Calculated properties

Within r2SCAN, FePTe (P21/c) is found to have an electron effective mass at 7° from [10−1] of 1.4 m_0, a b-axis electron effective mass of 1.9 m_0 and an electron effective mass at 7° from [101] of 2.3 m_0. Within r2SCAN, CsPuTeO6 (Imma, orthorhombic) is found to have a b-axis electron effective mass of 1.1 m_0, an electron effective mass along c of 20 m_0 and an electron effective mass along [100] of 43 m_0.